Calculated properties

According to r2SCAN, LaZnGaO₄ (lanthanum zinc gallium oxide) (I-4) has a magnetic moment of 0.00 μB/atom.
At the r2SCAN level, AlGeSiTh (P-3m1) shows a mass per unit volume of 6.86 g/cm³, an E_compound − E_competing phases of 101 meV atom⁻¹, a cohesive energy of 4.94 eV per atom and an electronic density of states at the Fermi level N(EF) of 0.38 per eV per atom.
At the r2SCAN level, AlNZr₂ MAX phase shows an enthalpy of formation of -1.20 eV per atom.
According to r2SCAN, LiAg intermetallic (P4/nmm) (periodic 4/4 multilayer) has a N(E) within ~0.4 eV of EF of 0.328 states/eV per atom.
At the r²SCAN+U level, Ba8Mn13Pd3O40 (P-1) shows a mass per unit volume of 5.50 g/cm³.
According to HSE06, As₂BGa (P-4m2) (ε_[110] = -3.6%, uniaxial) has a calculated band-gap energy of 0.68 eV.
At the r²SCAN, from the optical spectrum level, IrPd6Pt9P2 (Cm) shows an ωp,intra of 2.64 eV.
At the HSE06 level, Ra₂BiI (radium bismuth iodide) (Amm2) shows a calculated band-gap energy of 0.00 eV.
According to PET-OMat-S (machine-learned potential), STeZn₂ (P-4m2) (biaxially strained by +3.6% in the (001) plane) has a mean atomic volume of 25.4 Å^3/atom.
At the r²SCAN+U level, Sr₆Mn₃O₁₁ (strontium manganese oxide) (Immm) shows a largest atom-resolved magnetic moment of 3.15 μB, a magnetization of 0.00 T and an E(lowest non-FM order) − E(FM) of -50 meV per magnetic atom.
According to r²SCAN with the coupling to phonons, TiTcSb (titanium technetium antimonide) (I4/mmm) has a γ (r2SCAN) of 5.88 mJ/(mol K²).
According to PBE, CMo₂Si (P-6m2) has an enthalpy of formation of -0.12 eV per atom.
At the r²SCANh level, cubic perovskite strontium stannate shows a magnetic moment of 0.00 μB/atom.
At the r2SCAN level, AgCFKO₃ (Ima2) shows a calculated band-gap energy of 0.27 eV.
At the r²SCAN+rVV10 level, CsAg₃Te₂ (cesium silver telluride) (C2/m) shows a mass per unit volume of 6.70 g/cm³, an E_compound − E_competing phases of -22 meV atom⁻¹ and a cohesive energy of 3.03 eV per atom.
At the r2SCAN level, ScCoNi₄ intermetallic (F-43m) shows a mass per unit volume of 7.64 g/cm³, a cohesive energy of 4.76 eV per atom and an electronic density of states at the Fermi level N(EF) of 0.755 per eV per atom.
Measurements on unstrained ZnO (P63mc) find a longitudinal speed of sound of 6.4 km/s (300 K) and a transverse speed of sound of 2.945 km/s (300 K). Measurements on unstrained ZnO (wurtzite, P63mc) find a Debye temperature of 416 K (calorimetric, low-temperature limit). At the PBEsol level, B3 zinc oxide (biaxially strained by -2% in the (111) plane) shows a longitudinal acoustic velocity (polycrystalline average) of 5.957 km s⁻¹, a polycrystalline transverse sound velocity of 2.487 km s⁻¹ and an elastic Debye temperature θD of 370.8 K.
At the r2SCAN level, CoGe₂LaSi (I4mm) shows a ρph(300 K) along the best-conducting direction (r2SCAN) of 20.31 μΩ cm, a resistivity ratio of the least conductive to the most conductive direction at the r2SCAN level of 1.13, a Ziman resistivity ρe-ph at T = 77 K (r²SCAN) of 2.86 μΩ cm, a phonon-limited (1/ρ)(dρ/dT) at room temperature from r2SCAN of 0.378 % per K, a Drude scattering time τ at room temperature of 15.1 fs and a r2SCAN plasma frequency of 3.84 eV.
According to vdW-DF-cx, a sheet of BiSbSe2Te has an ionization potential of 5.70 eV.
According to r²SCAN+rVV10, CsLiZn₂Br₆ (cesium lithium zinc bromide) (I4/mcm) has a magnetic moment of 0.00 μB/atom.
According to r2SCAN, LiAgF₄ (lithium silver fluoride) (C2/m) has a mean atomic volume of 12.2 Å^3/atom.
According to r²SCAN, CuGaO2, doped with 10^19.5 cm⁻³ Mg, grown at 800 °C with anion share 0.5 and copper share 1 has a log10 hole carrier concentration (cm-3) of 19.37, an acceptor level EA of 0.452 eV, a log10(compensating charge concentration [cm^-3]) of 13.44 and a supersaturation Δμ of -0.809 eV.
According to LDA, Cd₁₂S₂Se₉Te (Cm) (remark: doubtful: it includes the strain energy of another functional's geometry) has an energy of mixing ΔE_mix (reference states: Cd₄Se₃Te and Cd₄Se₃S, both in space group Cm) of -2.874 meV atom⁻¹.
At the r2SCAN level, T′-samarium cuprate shows a mass per unit volume of 7.75 g/cm³ and an E_compound − E_competing phases of -17 meV atom⁻¹.